Formula	Space group	Theory	Result
BaCo2F6	P-31m	TASK	total spin moment 6.00 μB per formula unit
La₂Y₂O	P4/mmm	r2SCAN meta-GGA	net moment 0.87 μB/formula unit
InGePS	P6₃mc	r2SCAN+rVV10	total spin moment 0.00 μB/formula unit
La₃Mg₂Co₂	C2/m	r2SCAN meta-GGA	total magnetic moment 0.00 μB per formula unit